## KF (space group Fm-3m)
HSE06 results
computed bandgap: 8.08 eV
lab value: band gap 10.8 eV